Within r²SCAN, Na2Si2O5 in P21/c is found to have a theoretical energy gap of 5.21 eV.
Within LDA, PdCoNiAuIn₆ in No. 6 (-1.5% equibiaxial strain in (001)) is found to have a D(E) averaged from about 0.2 eV below to about 0.2 eV above E_F of 0.372 states/eV per atom.
Within r²SCAN, WAs₂ (tungsten diarsenide) in No. 12 is found to have a D(E) averaged from about 0.2 eV below to about 0.2 eV above E_F of 0.357 states/eV per atom.
W₃MoS₂Te₆ in No. 25 was studied in r²SCAN, where its theoretical widest gap in the density of states around E_F equals 0.433 eV and its theoretical gap between the highest occupied and lowest unoccupied levels equals 0.433 eV.